DFT results

Task: estimate the DFT-HSE06 result for rhombohedral ordered SrTe0.5S0.5 (#166).
Answer: calculated band gap 2.45 eV

Q: What does DFT-HSE06 give for tetragonal BaF8Xe (#89)?
A: The calculated band gap is 4.69 eV.

Task: estimate the DFT-PBE result for tetragonal TaW7 (#115).
Answer: calculated band gap 0.00 eV

Task: estimate the DFT-HSE06 result for ScTeCl (Cmcm).
Answer: calculated band gap 0.90 eV